First-principles data

r²SCAN gives AuNb₃C (space group Cmcm, #63) a plasma frequency ω_p of 2.93 eV, a square root of the mean-square Fermi velocity of 2.70 ×10⁵ m/s, a ρ_0 × λ of 16.8 ×10⁻¹⁶ Ω m², a min. plasma freq. of 2.13 eV, a maximum plasma frequency of 3.77 eV and a ρλ along the most favorable axis of 11.0 ×10⁻¹⁶ Ω m². r2SCAN with HSE06 band edges gives Mg substituting for Li (Mg_Li) in Li₄SeO₅ (space group C2/c, #15) (8f (0.2, 0.34, 0.15)) a no-phonon line energy for hole trapping by the defect in charge state 0 of 3.44 eV, a lattice relaxation energy for hole capture by the 0 charge state of 1.88 eV, an average phonon energy for hole capture in charge state 0 of 62 meV, a lower-bound estimate of the Huang–Rhys parameter S for hole trapping in charge state 0 of 30.2, a classical activation energy for non-radiative capture of a hole by the defect with charge 0 of 0.33 eV and a PL peak position for radiative hole capture by the 0 charge state of 1.56 eV. r²SCAN predicts that Cu4Zn4Ga (space group I4/mmm) has an unscreened Drude plasma energy of 8.90 eV, a lowest plasmon energy of 12.89 eV, a localized surface plasmon resonance quality factor −ε_1/ε_2 at 633 nm of 1.1, an α_s (opaque sample) of 22 %, a luminous transmittance of a 10 nm thick film of 24 % and a spectral width of the indefinite-permittivity range of 0.00 eV. GGA-PBEsol gives Na2LiTlI4 (space group Cmmm) (-1% biaxial strain in the (010) plane) a lowest zone-center optical phonon frequency (negative if imaginary) of 30.74 1/cm, an average high-frequency dielectric constant of 4.491 and a direction-averaged n(0) of 2.119. LDA gives sphalerite (zinc sulfide) ((111) in-plane biaxial strain of +0.5%) a strain energy of 0.495 meV per atom and an avg. in-plane stress (+ = tension) of 0.807 GPa. r2SCAN+D3(BJ) predicts that a 2D slab of VOCl (vanadium(III) oxychloride) (space group Pmmn, #59) (layer number N = 1) has a cleavage energy of 0.25 J m-2. r²SCAN gives RuN2 (space group Pnnm) a Ru 4d orbital occupancy per atom of 6.5, an occupied Ru 4d band centre relative to E_F of -2.28 eV, a N 2p orbital occupancy per atom of 3.4 and an occupied N 2p band centre relative to E_F of -5.51 eV. r2SCAN+rVV10 gives amorphous Ge–Sb–Se–S (24 at.% Ge, 19 at.% Sb, 44 at.% Se and 13 at.% S) (remark: a learned potential made the glass) a specific mass of 4.57 g/cm3. r²SCAN predicts that PtRhNiCr (space group Pmmm, #47) has a D(E_F) with spin-orbit interaction of 1.08 per eV per atom and an E_coh with spin-orbit coupling of 4.81 eV/atom. r²SCAN predicts that BaAg2S2 (space group P-3m1) has a lowest zone-center optical phonon frequency (negative if imaginary) of 51.92 1/cm. r2SCAN+rVV10 predicts that AgLaSrTeS₂ (space group Cmcm, #63) (remark: elastically unstable) has an elastic stiffness C11 of 107 GPa, an elastic stiffness C12 of 27.9 GPa, an elastic stiffness C13 of 14.1 GPa, an elastic stiffness C22 of 53.6 GPa, an elastic stiffness C23 of 20.8 GPa and an elastic stiffness C33 of 67.7 GPa. r2SCAN+rVV10 predicts that a random mixed crystal of GeₓZn₁₋ₓSe (x = 0.625) (space group Pnma, #62) (remark: The cell didn't keep the structure that is given, since its atoms moved up to 1.7 Å from their sites and it was strained by 10%, so its values are those of a distorted form; The semilocal gap was 0.05 eV narrower at other k-points than at the end members' valleys, so the gap is too wide by about that) has a volume of 24.1 Å^3/atom.